DFT results

PBEsol+DMFT predicts that a (0001) film of Fe (about 8 Å thick, with Ag for the outermost Fe) has an electronic specific heat coefficient of 6.352 mJ/(mol K²).
r²SCAN predicts that W5Ta6Ti (Immm) has an E_above_hull of 13 meV per atom, an E_coh per atom of 7.77 eV per atom, an electronic DOS g(E_F) of 0.80 per eV per atom, a bare electronic specific heat coefficient γ of 22.7 mJ/(mol K²), a crystal density of 16.81 g/cm^3 and a heat of formation with spin-orbit effects included of -0.076 eV per atom.
r2SCAN+U predicts that AlFeSr2O6 (Fm-3m) has an E_above_hull of 59 meV per atom, an electronic DOS g(E_F) of 0.07 per eV per atom, a bare electronic specific heat coefficient γ of 1.5 mJ/(mol K²) and a crystal density of 5.44 g/cm^3.
r²SCAN gives In3AuZr12 (P4/mmm) an E_above_hull of 28 meV per atom, an E_coh per atom of 5.22 eV per atom, an electronic DOS g(E_F) of 0.90 per eV per atom, a bare electronic specific heat coefficient γ of 33.9 mJ/(mol K²), a crystal density of 7.75 g/cm^3 and a heat of formation with spin-orbit effects included of -0.297 eV per atom.
PBEsol+DMFT predicts that NbB4 (Immm) has an electronic specific heat coefficient of 3.745 mJ/(mol K²).
r²SCAN predicts that Ir2ZrScLa (I-4m2) has an E_above_hull of 49 meV per atom, an E_coh per atom of 6.43 eV per atom, an electronic DOS g(E_F) of 0.80 per eV per atom, a bare electronic specific heat coefficient γ of 9.40 mJ/(mol K²), a crystal density of 9.76 g/cm^3 and a heat of formation with spin-orbit effects included of -0.855 eV per atom.
r²SCAN gives Er2Ni2In (P4/mbm) an E_above_hull of 29 meV per atom, an electronic DOS g(E_F) of 0.56 per eV per atom, a bare electronic specific heat coefficient γ of 6.60 mJ/(mol K²) and a crystal density of 9.87 g/cm^3.
r²SCAN gives AgAu2Al2 (P-1) an E_above_hull of 84 meV per atom, an E_coh per atom of 3.63 eV per atom, an electronic DOS g(E_F) of 0.22 per eV per atom, a bare electronic specific heat coefficient γ of 2.55 mJ/(mol K²), a crystal density of 10.92 g/cm^3 and a heat of formation with spin-orbit effects included of -0.265 eV per atom.
r2SCAN+rVV10 gives ScBiSe3 (R3m) a vibrational entropy at 50 K of 29.0 J/(mol K), a vibrational entropy at 100 K of 78.0 J/(mol K), a vibrational entropy at 200 K of 150.5 J/(mol K), a vibrational entropy at 298 K of 197.0 J/(mol K), a vibrational entropy at 600 K of 282.5 J/(mol K) and a vibrational entropy at 1000 K of 346.0 J/(mol K).
r²SCAN predicts that Zn2VO7P (Cm) has a vibrational entropy at 50 K of 19 J/(mol K), a vibrational entropy at 100 K of 59 J/(mol K), a vibrational entropy at 200 K of 143 J/(mol K), a vibrational entropy at 298 K of 212 J/(mol K), a vibrational entropy at 600 K of 367 J/(mol K) and a vibrational entropy at 1000 K of 497 J/(mol K).
r²SCAN predicts that Cu3Zn7 (C2/m) has an E_above_hull of 43 meV per atom, an E_coh per atom of 2.26 eV per atom, an electronic DOS g(E_F) of 0.21 per eV per atom, a bare electronic specific heat coefficient γ of 4.9 mJ/(mol K²) and a crystal density of 8.31 g/cm^3.
r²SCAN predicts that half-Heusler NiTbSb has a vibrational entropy at 50 K of 11.1 J/(mol K), a vibrational entropy at 100 K of 39.0 J/(mol K), a vibrational entropy at 200 K of 82.5 J/(mol K), a vibrational entropy at 298 K of 110.4 J/(mol K), a vibrational entropy at 600 K of 161.7 J/(mol K) and a vibrational entropy at 1000 K of 199.8 J/(mol K).